r2SCAN+U run on trigonal Fe2 O9 Sn1 Sr3 in P-3m1 finished: principal component of the electric field gradient at the iron site = 0.34 ×10²¹ V/m², η_Q(Fe) = 0.00, principal component of the electric field gradient at the tin site = -0.94 ×10²¹ V/m², η_Q(Sn) = 0.00
r2SCAN+rVV10 run on triclinic C14H17N5O in P-1 finished: principal component of the electric field gradient at the oxygen site = 19.2 ×10²¹ V/m², η_Q(O) = 0.25, abs(C_Q) for O = 11.9 MHz, frequency of the uppermost O NQR line = 3.52 MHz
r2SCAN+rVV10 run on monoclinic Cr1 P1 S3 Se1 in C2/m finished: principal component of the electric field gradient at the chromium site = -2.67 ×10²¹ V/m², η_Q(Cr) = 0.21, abs(C_Q) for Cr = 9.69 MHz, frequency of the uppermost Cr NQR line = 4.88 MHz, principal component of the electric field gradient at the phosphorus site = 2.17 ×10²¹ V/m², η_Q(P) = 0.78
r2SCAN+rVV10 run on tetragonal Cl4 Rb2 Se1 in I4/mmm finished: principal component of the electric field gradient at the rubidium site = -1.10 ×10²¹ V/m², η_Q(Rb) = 0.00, abs(C_Q) for Rb = 3.55 MHz, frequency of the uppermost Rb NQR line = 1.78 MHz, principal component of the electric field gradient at the selenium site = -108 ×10²¹ V/m², η_Q(Se) = 0.00
r2SCAN+U run on tetragonal Ca1 Cu1 F4 in I41/a finished: principal component of the electric field gradient at the calcium site = 0.63 ×10²¹ V/m², η_Q(Ca) = 0.00, abs(C_Q) for Ca = 0.620 MHz, frequency of the uppermost Ca NQR line = 0.133 MHz, principal component of the electric field gradient at the copper site = -22.7 ×10²¹ V/m², η_Q(Cu) = 0.00
r2SCAN run on γ-MoNi3 finished: principal component of the electric field gradient at the molybdenum site = -2.08 ×10²¹ V/m², η_Q(Mo) = 0.58, abs(C_Q) for Mo = 1.11 MHz, frequency of the uppermost Mo NQR line = 0.314 MHz
r2SCAN+rVV10 run on triclinic C13H11BrO5 in P-1 finished: principal component of the electric field gradient at the bromine site = 75.0 ×10²¹ V/m², η_Q(Br) = 0.09, abs(C_Q) for Br = 560 MHz, frequency of the uppermost Br NQR line = 280 MHz
r2SCAN run on trigonal Cs2 F6 Nb1 in P-3m1 finished: principal component of the electric field gradient at the cesium site = -2.31 ×10²¹ V/m², η_Q(Cs) = 0.00, abs(C_Q) for Cs = 0.191 MHz, frequency of the uppermost Cs NQR line = 0.041 MHz, principal component of the electric field gradient at the niobium site = -10.2 ×10²¹ V/m², η_Q(Nb) = 0.00
r2SCAN+rVV10 run on Sr2LaPaS6 in R3 finished: principal component of the electric field gradient at the lanthanum site = 3.24 ×10²¹ V/m², η_Q(La) = 0.00, abs(C_Q) for La = 16.1 MHz, frequency of the uppermost La NQR line = 3.45 MHz, principal component of the electric field gradient at the protactinium site = 1.58 ×10²¹ V/m², η_Q(Pa) = 0.00
r2SCAN+rVV10 run on rhombohedral Sb1 Sc2 Te1 in R3m finished: principal component of the electric field gradient at the antimony site = 2.29 ×10²¹ V/m², η_Q(Sb) = 0.00, abs(C_Q) for Sb = 30.1 MHz, frequency of the uppermost Sb NQR line = 9.02 MHz, principal component of the electric field gradient at the tellurium site = 1.89 ×10²¹ V/m², η_Q(Te) = 0.00
r2SCAN run on orthorhombic Al1 Mn1 Pb2 S5 in Cmc21 finished: principal component of the electric field gradient at the manganese site = 1.96 ×10²¹ V/m², η_Q(Mn) = 0.23, abs(C_Q) for Mn = 15.6 MHz, frequency of the uppermost Mn NQR line = 4.65 MHz, principal component of the electric field gradient at the aluminum site = -0.81 ×10²¹ V/m², η_Q(Al) = 0.70
r2SCAN run on orthorhombic Ca1 Pd5 Sb2 in Immm finished: principal component of the electric field gradient at the calcium site = 1.33 ×10²¹ V/m², η_Q(Ca) = 0.56, abs(C_Q) for Ca = 1.31 MHz, frequency of the uppermost Ca NQR line = 0.272 MHz, principal component of the electric field gradient at the antimony site = 14.2 ×10²¹ V/m², η_Q(Sb) = 0.48
r2SCAN+rVV10 run on La8As4PSe3 in R-3m finished: principal component of the electric field gradient at the phosphorus site = -0.46 ×10²¹ V/m², η_Q(P) = 0.00, principal component of the electric field gradient at the selenium site = 1.21 ×10²¹ V/m², η_Q(Se) = 0.72
r2SCAN run on monoclinic Ag3 Cu1 in C2/m finished: principal component of the electric field gradient at the copper site = 0.25 ×10²¹ V/m², η_Q(Cu) = 0.37, abs(C_Q) for Cu = 1.33 MHz, frequency of the uppermost Cu NQR line = 0.681 MHz
r2SCAN run on L12 HoAl3 finished: principal component of the electric field gradient at the holmium site = 0.00 ×10²¹ V/m², principal component of the electric field gradient at the aluminum site = 2.11 ×10²¹ V/m², η_Q(Al) = 0.00, abs(C_Q) for Al = 7.47 MHz, frequency of the uppermost Al NQR line = 2.24 MHz
r2SCAN run on Sr3BiRhO6 in R-3c finished: principal component of the electric field gradient at the strontium site = -4.56 ×10²¹ V/m², η_Q(Sr) = 0.57, abs(C_Q) for Sr = 33.7 MHz, frequency of the uppermost Sr NQR line = 5.46 MHz, principal component of the electric field gradient at the bismuth site = 3.40 ×10²¹ V/m², η_Q(Bi) = 0.00
r2SCAN run on YGeSe in P4/nmm finished: principal component of the electric field gradient at the yttrium site = 2.96 ×10²¹ V/m², η_Q(Y) = 0.00, principal component of the electric field gradient at the germanium site = -15.1 ×10²¹ V/m², η_Q(Ge) = 0.00, abs(C_Q) for Ge = 71.3 MHz, frequency of the uppermost Ge NQR line = 11.9 MHz
r2SCAN+rVV10 run on monoclinic Bi1 Mg2 Sn2 in P21/m finished: principal component of the electric field gradient at the bismuth site = 18.6 ×10²¹ V/m², η_Q(Bi) = 0.63, abs(C_Q) for Bi = 189 MHz, frequency of the uppermost Bi NQR line = 30.5 MHz
r2SCAN+rVV10 run on Fr2LiPS4 in Fddd finished: principal component of the electric field gradient at the phosphorus site = 0.115 ×10²¹ V/m², η_Q(P) = 0.61, principal component of the electric field gradient at the sulfur site = 19.0 ×10²¹ V/m², η_Q(S) = 0.03, abs(C_Q) for S = 31.9 MHz, frequency of the uppermost S NQR line = 15.9 MHz
r2SCAN run on monoclinic B1 Cu3 O5 in P21/c finished: principal component of the electric field gradient at the boron site = 2.52 ×10²¹ V/m², η_Q(B) = 0.09, abs(C_Q) for B = 2.47 MHz, frequency of the uppermost B NQR line = 1.24 MHz
r2SCAN+rVV10 run on rhombohedral Br2 Fr1 Rb1 in R-3m finished: principal component of the electric field gradient at the bromine site = 0.036 ×10²¹ V/m², η_Q(Br) = 0.00, abs(C_Q) for Br = 0.272 MHz, frequency of the uppermost Br NQR line = 0.136 MHz
r2SCAN+rVV10 run on C13H24OS2 in P21 finished: principal component of the electric field gradient at the oxygen site = 15.6 ×10²¹ V/m², η_Q(O) = 0.31, abs(C_Q) for O = 9.68 MHz, frequency of the uppermost O NQR line = 2.85 MHz
r2SCAN+rVV10 run on tetragonal Cl2 F2 In1 Rb1 in P4/mmm finished: principal component of the electric field gradient at the rubidium site = -0.195 ×10²¹ V/m², η_Q(Rb) = 0.00, abs(C_Q) for Rb = 0.630 MHz, frequency of the uppermost Rb NQR line = 0.315 MHz, principal component of the electric field gradient at the indium site = -3.08 ×10²¹ V/m², η_Q(In) = 0.00
r2SCAN run on cubic As1 F6 Fr2 Rb1 in Fm-3m finished: principal component of the electric field gradient at the francium site = 0.00 ×10²¹ V/m², principal component of the electric field gradient at the rubidium site = 0.00 ×10²¹ V/m², principal component of the electric field gradient at the arsenic site = 0.00 ×10²¹ V/m², principal component of the electric field gradient at the fluorine site = 6.85 ×10²¹ V/m², η_Q(F) = 0.00